Simulation summary

Compound & Space group & Method & Magnetic moment [μB per formula unit] \\
\hline
thortveitite (Sc2Si2O7) & C2/m & r2SCAN & 0.00 \\
TaWRe2 & Fm-3m & r2SCAN & 0.00 \\